DFT results

IrPt3 (Pm-3m), in the IrRh3 lattice
functional: PBEsol
resistivity at 300 K: 5 μΩ cm

TiNb3V8 (P3m1)
functional: r²SCAN
resistivity at 300 K: 120 μΩ cm

RuNiCu (I4mm)
functional: r²SCAN
resistivity at 300 K: 19 μΩ cm

SrPdSn3 (I4mm)
functional: r²SCAN
resistivity at 300 K: 24 μΩ cm

HfGeSe (P4/nmm)
functional: r²SCAN
resistivity at 300 K: 20 μΩ cm

Ag3Al5 (Fmm2)
functional: r²SCAN
resistivity at 300 K: 8 μΩ cm

NiGe2 (Cmce)
functional: r²SCAN
resistivity at 300 K: 17 μΩ cm

Sc2Zn5Al (Amm2)
functional: r²SCAN
resistivity at 300 K: 22 μΩ cm